{"compound": "YCo2In", "space_group": "Fm-3m", "method": "DFT-r2SCAN", "net moment [μB/formula unit]": 0.00}
{"compound": "CuMgSe₄O₁₀", "space_group": "P1̄, no. 2", "method": "r2SCAN+U+rVV10", "net magnetic moment [μB/formula unit]": 0.00}